{"formula": "IrAsTe", "case": "(010) thin film, approximately 12 Å thick", "xc": "optB88-vdW", "ionization potential [eV]": 5.2}